Calculated properties

DFT-PBE predicts that CaCuP (P63/mmc) has a magnetic moment of 0.00 μB/formula unit.

DFT-r2SCAN gives sodium antimonite (NaSbO$_{2}$) (Pbca) a magnetic moment of 0.00 μB/formula unit.

DFT-r2SCAN predicts that NiSrSi$_{2}$ (Cmcm) has a magnetic moment of 0.00 μB/formula unit.

r2SCAN+U gives HeCoF3 (I41/amd) a magnetic moment of 0.00 μB/formula unit.

r2SCAN+rVV10 gives TaBO$_{6}$Te (P31c) a magnetic moment of 0.00 μB/formula unit.

r2SCAN+U predicts that In$_{2}$CuGeO$_{6}$ (P1) has a magnetic moment of 0.00 μB/formula unit.

DFT-r2SCAN gives PtMnTe$_{4}$ (P2/m) (remark: another spin order may be lower) a magnetic moment of 3.12 μB/formula unit.

r2SCANh predicts that AlInSiO$_{4}$ (Pna2$_{1}$) has a magnetic moment of 0.00 μB/formula unit.

rev-vdW-DF2 predicts that BaFe2Se3 (Pnma) (remark: in its own antiferromagnetic order) has a magnetic moment of 0.00 μB/formula unit.

B1WC predicts that C$_{6}$H$_{14}$Cl$_{4}$CoN$_{2}$ (P2$_{1}$/c) (remark: another spin order may be lower) has a magnetic moment of 3.00 μB/formula unit.

DFT-r2SCAN predicts that Ir$_{2}$PdMgO$_{6}$ (Cmmm) has a magnetic moment of 1.68 μB/formula unit.

r2SCAN+U predicts that TlCa$_{5}$Co$_{2}$Se$_{8}$O$_{24}$ (C2) (remark: the magnetic order is undecided) has a magnetic moment of 6.0 μB/formula unit.

DFT-HSE06 predicts that Nb$_{3}$InO$_{9}$ (P2$_{1}$) has a magnetic moment of 0.00 μB/formula unit.

PBE+U predicts that CrRhCa$_{3}$O$_{6}$ (R-3c) has a magnetic moment of 0.00 μB/formula unit.

mTASK predicts that rutile-type nickel fluoride has a magnetic moment of 0.00 μB/formula unit.

DFT-r2SCAN gives InAgAc$_{2}$ (P4/mmm) a magnetic moment of 0.00 μB/formula unit.